Ti6WCo5 (Cmmm, no. 65) by r²SCAN -> μ0M 0.22 T, degree of spin polarisation at the Fermi energy 61 %